Simulation summary

Q: What does HSE12s give for the iron gold antimonide FeAu2Sb (I4/mmm) (remark: not the ground state)?
A: The total magnetic moment per formula unit is 3.69 μB.

Task: estimate the r²SCAN result for Ni2InSb (Pmma).
Answer: total magnetic moment per formula unit 0.00 μB

Q: What does GGA-PBEsol give for the lithium osmium phosphide Li2OsP2 (P4/mbm)?
A: The total magnetic moment per formula unit is 0.00 μB.

Q: What does r²SCAN give for the cobalt manganese rhodium sulfide CoMnRhS4 (Imma)?
A: The total magnetic moment per formula unit is 0.00 μB.

Q: What does HSE give for MgZnGeO4 (P4122)?
A: The total magnetic moment per formula unit is 0.00 μB.

Q: What does r²SCAN give for Y5FeAg2 (Pbam)?
A: The total magnetic moment per formula unit is 0.00 μB.

Task: estimate the PBEsol+SOC result for the Y-Zr-Co compound YZrCo2 (P4/mmm) (remark: doubtful; other calculations of this phase find no net moment).
Answer: total magnetic moment per formula unit 0.87 μB

Task: estimate the r²SCAN result for lithium hexafluoroplatinate(IV) (P42/mnm).
Answer: total magnetic moment per formula unit 0.00 μB

Task: estimate the HSE06+D3 result for germanium(II) sulfide (P63mc).
Answer: total magnetic moment per formula unit 0.00 μB

Task: estimate the r²SCAN result for Bi2MnFeO6 (R3) (remark: another spin order may be lower).
Answer: total magnetic moment per formula unit 7.53 μB

Q: What does r²SCAN give for YAlSiTe (P3m1)?
A: The total magnetic moment per formula unit is 0.00 μB.

Q: What does r²SCAN give for titanium(IV) selenide (R-3m)?
A: The total magnetic moment per formula unit is 0.00 μB.

Task: estimate the r²SCAN result for Y3BO3N2 (R3m).
Answer: total magnetic moment per formula unit 0.00 μB

Q: What does r2SCAN+rVV10 give for the potassium chromium neptunium sulfide K3CrNp3S8 (R-3m)?
A: The total magnetic moment per formula unit is 14.00 μB.

Q: What does HSE03 give for the tungsten vanadium sulfide W3VS8 (P-6m2) (remark: another spin order may be lower)?
A: The total magnetic moment per formula unit is 0.99 μB.

Task: estimate the r²SCAN result for the Sc-Ta-Al compound ScTaAl2 (P4/mmm).
Answer: total magnetic moment per formula unit 0.00 μB

Q: What does GAM give for the Co-Cu-Pd compound CoCuPd8 (Cmmm) (remark: another spin order may be lower)?
A: The total magnetic moment per formula unit is 4.39 μB.

Task: estimate the r²SCAN result for the strontium aluminum germanide SrAl2Ge2 (P-3m1).
Answer: total magnetic moment per formula unit 0.00 μB

Task: estimate the GGA-PBE result for VSi3C4 (P3m1) (remark: another spin order may be lower).
Answer: total magnetic moment per formula unit 0.58 μB

Task: estimate the HSE result for the calcium magnesium cadmium sulfide CaMgCd2S4 (Pc).
Answer: total magnetic moment per formula unit 0.00 μB

Task: estimate the r²SCAN result for cerium tetraboride (P4/mbm).
Answer: total magnetic moment per formula unit 0.2 μB

Task: estimate the r²SCAN result for the vanadium aluminum germanide V6AlGe (Pm-3) (remark: the magnetic order is undecided).
Answer: total magnetic moment per formula unit 2.38 μB

Q: What does r²SCAN give for Cs2V6O13 (C2/m)?
A: The total magnetic moment per formula unit is 0.00 μB.

Q: What does r2SCAN+U give for U2O5(OH) (C2/m)?
A: The total magnetic moment per formula unit is 0.00 μB.

Task: estimate the r²SCAN result for the copper zirconium fluoride Cu2ZrF8 (I422) (remark: another spin order may be lower).
Answer: total magnetic moment per formula unit 2.00 μB

Task: estimate the r2SCAN+rVV10 result for Ge3Sb2O9 (P63/m).
Answer: total magnetic moment per formula unit 0.00 μB

Task: estimate the r²SCAN result for Bi3RuFe2O9 (C2/m) (remark: another spin order may be lower).
Answer: total magnetic moment per formula unit 11.08 μB

Task: estimate the GGA-PBE result for Hf3Ni3Sb4 (I-43d).
Answer: total magnetic moment per formula unit 0.00 μB

Task: estimate the r²SCAN result for the Hf-Mn-Fe compound Hf5Mn4Fe (P4/mmm).
Answer: total magnetic moment per formula unit 0.00 μB

Task: estimate the r²SCAN result for the Ti-Tc-Al compound Ti3Tc2Al (P4/mmm).
Answer: total magnetic moment per formula unit 0.00 μB

Q: What does GGA-PBEsol give for the La-Mn-Al compound LaMnAl2 (P4/mmm) (remark: another spin order may be lower)?
A: The total magnetic moment per formula unit is 1.33 μB.

Q: What does r2SCAN+rVV10 give for the potassium barium mercury antimonide K2BaHgSb2 (Pmc21)?
A: The total magnetic moment per formula unit is 0.00 μB.